First-principles data

formula & space group & case & theory & remark & result \\
\hline
Rb$_{2}$TcBr$_{2}$Cl$_{4}$ & I4/mmm, no. 139 & - & r²SCAN+rVV10 & - & conduction-band density-of-states effective mass 4.2 mₑ; effective density of states in the conduction band at room temperature 2.2e+20 cm⁻³; energy difference from the first conduction band to the next with the same spin 0.02 eV; valence-band hole effective mass 3.0 mₑ; m$_{dh}$* 4.8 mₑ; hole effective density of states (Nv) at room temperature 2.6e+20 cm⁻³ \\
YVO4 & Cmcm & Co on Y's site & HSE06 & - & (2+/1+) double donor level above the valence band 0.10 eV; (2+/1+) double donor level below the conduction band 4.78 eV; (1+/0) donor level above the valence band 0.34 eV; (1+/0) donor level below the conduction band 4.54 eV; (0/1-) acceptor level above the valence band 1.97 eV; (0/1-) acceptor level below the conduction band 2.91 eV \\
Ge/amorphous Tm$_{0.9}$Zn$_{0.1}$O$_{1.45}$ interface & - & - & r²SCAN with hybrid band edges & a learned potential made the glass; this method failed its lab check; 4f levels left out & conduction band lineup (insulator measured from the semiconductor) 2.531 eV; valence band lineup (semiconductor measured from the insulator) 2.23 eV \\
TaTiNb$_{4}$Ge$_{4}$ & P4/m, no. 83 & under biaxial strain of +2.25% in the (110) plane, other dimensions fixed & r²SCAN & - & mean NN distance 2.632 Å; d$_{min}$(Ti–first shell) 2.630 Å; maximum distance from Ti to its first-shell neighbors 2.671 Å \\
P6$_{3}$/mcm Ti$_{5}$Si$_{3}$(10$\bar{1}$0)/Im$\bar{3}$m W(110) junction, coincidence cell 2 & - & - & r²SCAN+rVV10 & - & work of interfacial separation 4.85 J/m^2; shortest nearest-neighbor distance across the interface 2.47 Å; work function of the film minus that of the substrate -1.28 eV \\
boron monoselenide (BSe) & R$\bar{3}$m, no. 166 & - & PET-OMat-S (machine-learned potential) & doubtful: it includes the strain energy of another functional's geometry & E$_{f}$ -0.15 eV atom⁻¹ \\
RuB & P-6m2 & at 6 GPa & HSE06 & - & computed energy band gap 0.00 eV \\
Ruddlesden–Popper Sr$_{4}$Ru$_{3}$O$_{10}$ & Cmce, no. 64 & - & r²SCAN & - & D(E$_{F}$) 0.16 per eV per atom \\